According to r2SCAN, Hf6PtAl2 (P-62m) has a bare conduction-electron plasma energy Ep of 3.84 eV, an unscreened plasma energy (minimum over polarisation directions) of 1.83 eV, a ħω of the lowest plasmon of 16.09 eV, a total solar absorptance of an opaque surface of 45 %, a VLT (10 nm film) of 21 % and a bandwidth of hyperbolic dispersion of 0.00 eV.

At the r2SCAN+rVV10 shifted to the HSE06 gap level, TaOI2 (#12) shows a refractive index along a* (λ = 589 nm) of 2.67, a real part of the refractive index for E ∥ b at 589 nm of 2.69 and a refractive index at 589 nm for light polarized along c of 3.25.

At the r2SCAN level, Ag2CuGeSe4 (#82) shows a silver 4d density of states at the Fermi energy per eV per silver atom of 0.43, a copper 3d density of states at the Fermi energy per eV per copper atom of 1.09, a germanium 4s density of states at the Fermi energy per eV per germanium atom of 0.012, a germanium 4p density of states at the Fermi energy per eV per germanium atom of 0.048 and a selenium 4p density of states at the Fermi energy per eV per selenium atom of 1.03.

According to r2SCAN, Ti2FeCu (Fm-3m) has a Ti 3d electron count per atom (filled states) of 3.0, an occupied Ti 3d band centre relative to EF of -1.88 eV, a Fe 3d electron count per atom (filled states) of 6.9, an occupied Fe 3d band centre relative to EF of -1.91 eV, a Cu 3d electron count per atom (filled states) of 9.6 and an occupied Cu 3d band centre relative to EF of -3.63 eV.

According to r2SCAN, CuAg8In2 (#12) has a plasma frequency of 7.27 eV, a root-mean-square Fermi velocity of 11.7 ×10⁵ m/s, a ρ0 × λ of 11.3 ×10⁻¹⁶ Ω m², a minimum plasma frequency of 6.94 eV, a plasma frequency along the direction where it is highest of 7.47 eV and a best-axis ρλ of 10.8 ×10⁻¹⁶ Ω m².

According to r2SCAN, ScTi2Cu4 (I4/mmm) has a shortest Cu–Cu distance of 2.56 Å, a dNN(Ti–Cu) of 2.64 Å and a dNN(Sc–Cu) of 2.71 Å.

At the r2SCAN+U level, Sr10CuFe4O20 (#87) shows a formation energy from the elements of -2.43 eV per atom.

According to r2SCAN, VWP4 (Cm) has a mean Bader basin volume V_Bader of V of 8.8 Å3, a mean Bader basin volume V_Bader of W of 13.0 Å3 and a mean Bader basin volume V_Bader of P of 15.9 Å3.

According to r2SCAN+rVV10, non-crystalline Zn25.7In19.4O54.9 (remark: a learned potential made the glass) has a mass density (ρ) of 6.25 g/cm³.

According to r2SCAN, SrAu2Se2 (#141) (remark: with spin-orbit coupling) has an energy above the convex hull of competing phases of 57 meV per atom.

According to r2SCAN+D4, Ba2AgSbO6 (#87) has an electron effective mass of 2.28 m0.

At the HSE06 level, Fe2ScTiO6 (#146) shows a computed bandgap energy of 1.53 eV.

According to r2SCAN + spin-orbit coupling, electron carriers in Sn2WO5 (#14) has a S at carrier concentration 1e+18 cm⁻³ and T = 600 K of -669 μV K⁻¹, a S at carrier concentration 1e+19 cm⁻³ and T = 600 K of -470 μV K⁻¹, a S at carrier concentration 1e+20 cm⁻³ and T = 600 K of -273 μV K⁻¹ and a S at carrier concentration 1e+21 cm⁻³ and T = 600 K of -81 μV K⁻¹.

At the r2SCAN+rVV10 shifted to the HSE06 gap level, Fr2HgPo2 (#12) shows a computed absorption edge offset above Eg of 0.47 eV, a direct-transition absorption onset at α = 10 × 10⁴ cm⁻¹ of 2.48 eV, a direct contribution to the absorption coefficient at 589 nm of 2.4 per μm and a limiting efficiency of a 0.5-micrometre-thick solar cell based on the direct absorption spectrum of 17.1 %.

At the HSE06 level, V_As in MgCdSi2As4 (#82) shows an acceptor level (-/0) above Ev of 0.81 eV and an acceptor level (-/0) below Ec of 1.08 eV.

According to HSE06, Al2S3 (#109) has a computed bandgap energy of 4.23 eV. As measured, Al2S3 (wurtzite) has a band gap of 4.1 eV (298 K).